First-principles data

Compound  Symmetry  Functional  Remark  Result
orthorhombic Rb<sub>2</sub>Se<sub>3</sub>  Cmc2<sub>1</sub>, orthorhombic  r2SCAN and r2SCAN+rVV10  signs depend on the cell's orientation  electrons' part of the Pockels coefficient (r33) 29.6 pm/V; electrons' part of the Pockels coefficient (r51) 23.1 pm/V; electrons' part of the Pockels coefficient (r13) 17.9 pm/V; electrons' part of the Pockels coefficient (r42) 1.39 pm/V; electrons' part of the Pockels coefficient (r23) 2.04 pm/V
rhombohedral BiMg<sub>2</sub>ScO<sub>6</sub>  R3, rhombohedral  DFT (r2SCAN)  signs depend on the cell's orientation  electrons' part of the Pockels coefficient (r33) -2.30 pm/V; electrons' part of the Pockels coefficient (r13) 0.66 pm/V; electrons' part of the Pockels coefficient (r22) 1.66 pm/V; electrons' part of the Pockels coefficient (r51) 0.67 pm/V; electrons' part of the Pockels coefficient (r41) 0.00 pm/V; electrons' part of the Pockels coefficient (r11) -0.57 pm/V
monoclinic In<sub>4</sub>P<sub>6</sub>N<sub>12</sub>S  Cm, monoclinic  DFT (r2SCAN)  signs depend on the cell's orientation  electrons' part of the Pockels coefficient (r11) -1.01 pm/V; electrons' part of the Pockels coefficient (r21) 0.38 pm/V; electrons' part of the Pockels coefficient (r31) -0.57 pm/V; electrons' part of the Pockels coefficient (r51) -1.22 pm/V; electrons' part of the Pockels coefficient (r13) -1.30 pm/V; electrons' part of the Pockels coefficient (r62) 0.37 pm/V
monoclinic silicon monotelluride  Cm, monoclinic  r2SCAN and r2SCAN+rVV10  signs depend on the cell's orientation  electrons' part of the Pockels coefficient (r33) 21.4 pm/V; electrons' part of the Pockels coefficient (r31) -16.8 pm/V; electrons' part of the Pockels coefficient (r53) -15.9 pm/V; electrons' part of the Pockels coefficient (r13) 9.50 pm/V; electrons' part of the Pockels coefficient (r11) -12.2 pm/V; electrons' part of the Pockels coefficient (r51) 9.83 pm/V
tetragonal aluminum phosphate  I-4, tetragonal  DFT (r2SCAN)  signs depend on the cell's orientation  electrons' part of the Pockels coefficient (r41) -0.36 pm/V; electrons' part of the Pockels coefficient (r63) -0.36 pm/V
rhombohedral ScIn<sub>3</sub>S<sub>6</sub>  R3, rhombohedral  DFT (r2SCAN)  signs depend on the cell's orientation  electrons' part of the Pockels coefficient (r11) -0.15 pm/V; electrons' part of the Pockels coefficient (r13) 0.04 pm/V; electrons' part of the Pockels coefficient (r51) 0.04 pm/V; electrons' part of the Pockels coefficient (r33) 0.23 pm/V; electrons' part of the Pockels coefficient (r22) -0.48 pm/V; electrons' part of the Pockels coefficient (r41) 0.00 pm/V
cubic Zn<sub>3</sub>BeSe<sub>4</sub>  P-43m, cubic  DFT (r2SCAN)  signs depend on the cell's orientation  electrons' part of the Pockels coefficient (r41) -1.54 pm/V
monoclinic InSbSe  Pm, monoclinic  r2SCAN and r2SCAN+rVV10  signs depend on the cell's orientation  electrons' part of the Pockels coefficient (r33) 0.37 pm/V; electrons' part of the Pockels coefficient (r11) 2.16 pm/V; electrons' part of the Pockels coefficient (r62) -1.34 pm/V; electrons' part of the Pockels coefficient (r53) -0.70 pm/V; electrons' part of the Pockels coefficient (r21) -1.02 pm/V; electrons' part of the Pockels coefficient (r13) 0.46 pm/V